Simulation summary

La0.5Y0.5ScO3 [Pnma, No. 62], random-alloy phase by HSE -> energy gap Eg from the VBM to the CB valley at k ≈ (0.05, 0.04, 0.25) 6.07 eV, gap from the valence-band maximum to the conduction-band edge at zone-boundary k = (0.5, 0, 0.5) 6.42 eV
Pb4Fe3ScO4(BO3)4 [P2_1/c, No. 14] by r2SCAN+U+rVV10 -> bulk elastic modulus 78 GPa